crystal & symmetry & method & result \\
\hline
CeScNi$_{2}$Ge$_{2}$ & P-3m1 & DFT-r2SCAN & 5d-projected local density of states at the Fermi level per eV per cerium atom 0.42; 4f-projected local density of states at the Fermi level per eV per cerium atom 1.17; 3d-projected local density of states at the Fermi level per eV per scandium atom 0.24; 3d-projected local density of states at the Fermi level per eV per nickel atom 0.37; 4s-projected local density of states at the Fermi level per eV per germanium atom 0.009; 4p-projected local density of states at the Fermi level per eV per germanium atom 0.25 \\
ordered Cs$_{1.5}$Rb$_{0.5}$TlH$_{3}$ & P-3m1 & r²SCAN+rVV10 shifted to the HSE06 gap & calculated E$_{onset}$ − E$_{g}$ 0.46 eV; direct absorption onset at α = 10 μm⁻¹ 2.84 eV; absorption coefficient at 589 nm from direct transitions 0.00 per μm; ideal PCE at 0.5 μm absorber thickness (direct transitions only) 9.3 % \\